Simulation summary

CuPd5 [P4/mmm] | SCAN | calculated E_gap 0.00 eV
SnNi2Y [Fm-3m] | DFT-r2SCAN | real permittivity ε′ at 633 nm -4.7 | imaginary part of the dielectric constant at a wavelength of 633 nm 16
MgSrSi2 [Pnma] | DFT-r2SCAN | mean atomic volume 22.8 Å³/atom
Tb4Na5Si4O16F [I-4], temperature: 300 K | DFT-r2SCAN | median velocity of the phonons responsible for heat conduction 2.8 km s⁻¹